Simulation summary

[r²SCAN] Ni7Si (No. 123): volume of the unit cell = 167.7 Å³, number of formula units Z = 2, volume per atom = 10.48 Å³
[r²SCAN] Ca2Bi2S7 (No. 74): unit cell volume = 1111 Å³, number of formula units Z = 4, volume per atom = 25.24 Å³
[HSE] Hf2TaTiCr8 (No. 115): unit cell volume = 166.0 Å³, number of atoms in the cell = 12
[GGA-PBEsol] Cs2SnF6 (No. 225): volume of the unit cell = 756.7 Å³, number of atoms in the cell = 36
[r2SCAN+rVV10] Mo2SiO7 (P21/m): cell volume V = 486.8 Å³, number of formula units Z = 4
[HSE] SrZnSbH (No. 156): unit cell volume (4 atoms) = 86.36 Å³, volume per atom = 21.59 Å³
[GGA-PBEsol] Pd2GeSi (No. 31): conventional cell volume = 121.5 Å³, number of formula units Z = 2
[r2SCAN+rVV10] In4SbAs3 (No. 215): unit cell volume = 237.8 Å³, number of formula units Z = 1, volume per atom = 29.72 Å³
[HSE06+D3] KSbS2 (C2/c): unit cell volume (Z = 4) = 433.0 Å³
[GGA-PBE] rock-salt SrS (Fm-3m): cell volume = 222.6 Å³, number of formula units Z = 4, volume per atom = 27.83 Å³
[GGA-PBEsol] BaZnAl3 (No. 107): cell volume (Z = 2) = 220.0 Å³
[GGA-PBEsol] MgHfCuIn (Imm2): unit cell volume = 146.8 Å³, number of formula units Z = 2, volume per atom = 18.35 Å³
[HSE] Cu3TaSe3S (No. 160): volume of the conventional unit cell (hexagonal axes, 24 atoms) = 557.0 Å³
[r2SCAN+rVV10] Ra2Cu4AsP3 (Amm2): volume of the conventional unit cell = 406.6 Å³, number of atoms in the cell = 20
[OFR2] MgAu4Sn (No. 216): unit-cell volume (Z = 4) = 467.3 Å³
[GGA-PBEsol] MgCd2STe2 (Immm): unit cell volume (Z = 2) = 291.1 Å³